Compound	Space group	Functional	Result
NaCl-type HfC	-	PBEsol	average DOS within approximately ±0.2 eV of the Fermi level 0.145 states/eV per atom; directionally averaged bare plasma frequency 3.544 eV; bulk resistivity × MFP, directional mean 27.17 10⁻¹⁶ Ω m²
tetragonal Zr$_2$Mo$_2$CN	#119	r2SCAN	average DOS within approximately ±0.2 eV of the Fermi level 0.760 states/eV per atom; G$_{VRH}$ 73.02 GPa; Hill-averaged Young's modulus 192.5 GPa; C$_{11}$ 332.6 GPa; C$_{12}$ 127.9 GPa; C$_{13}$ 135.6 GPa